Calculated properties

monoclinic TlAgO(SeO4) (space group C2/c, #15) by r2SCAN meta-GGA => Tl 6s orbital occupancy per atom 0.9, Tl 6s-band center vs. VBM (occupied states) -5.53 eV, Tl 6p orbital occupancy per atom 0.7, Tl 6p-band center vs. VBM (occupied states) -4.32 eV, Ag 4d orbital occupancy per atom 9.9, Ag 4d-band center vs. VBM (occupied states) -0.98 eV
orthorhombic DyY3V4O16 (space group C222, #21) by r2SCAN meta-GGA => V/N 13.3 A^3/atom